monoclinic Ba2MgSi2O7 (space group C2/c, No. 15), negative charge carriers (e⁻) by HSE06 with spin–orbit coupling => (PF/τ)_max (300 K) 2.8 ×10¹⁰ W/(m K² s), (PF/τ)_max (600 K) 7.4 ×10¹⁰ W/(m K² s), (PF/τ)_max (900 K) 13 ×10¹⁰ W/(m K² s)
β-Ga2O3/β-In0.25Ga1.75O3 (substrate: β-In0.25Ga1.75O3(001)) by a dielectric-dependent hybrid with spin–orbit coupling => band offset CBM(second layer) − CBM(first layer) -0.106 eV, theoretical bandgap of the first layer 4.800 eV, theoretical bandgap of the second layer 4.739 eV
ZrMnZn11 (space group C2/m) by r2SCAN meta-GGA => EFG tensor eigenvalue Vzz for Zr -4.55 ×10²¹ V/m², asymmetry parameter η of the Zr EFG tensor 0.21, magnitude of the Zr quadrupole coupling constant 19.4 MHz, highest zero-field quadrupole resonance frequency of the Zr nuclei 5.76 MHz, EFG tensor eigenvalue Vzz for Mn 2.54 ×10²¹ V/m², asymmetry parameter η of the Mn EFG tensor 0.74
Rb2CdF2Br2 (space group I4/mmm) by BEEF-vdW (remark: doubtful) => orientationally averaged effective hole mass (harmonic average) 2.885 m_0
Li2ZnSnS4 (space group Pc) by r2SCAN meta-GGA => largest component of the Pockels tensor 2.09 pm/V, largest product of the cubed refractive index and the Pockels coefficient 21.4 pm/V, max. EO figure of merit n³r/εr (εr parallel to the field) 2.79 pm/V
monoclinic Na2NpTi2S6 (space group C2/m, No. 12) by HSE06 hybrid DFT => theoretical minimum direct energy gap 1.47 eV
Zn2ZrTiN4 (space group P1) by HSEsol => ΔEf -1.05 eV/atom
cubic Ta6IrRh (space group Pm-3, No. 200) by r²SCAN+SOC => volume per atom 16.9 A^3/atom